WNb2CrN4 in P-3m1
functional: GGA-PBE
remark: not the ground state
volume of the conventional unit cell: 81.32 Å³
number of atoms in the cell: 8